Calculated properties

| Compound | Symmetry | Case | Theory | Calculated Eg^dir [eV] | Median optical excitation energy [eV] |
|---|---|---|---|---|---|
| ilmenite-type ZnGeO₃ | R3̄, no. 148 | -2.25% biaxial strain parallel to (112̄0), zero out-of-plane strain | HSE | 4.917 | 12.82 |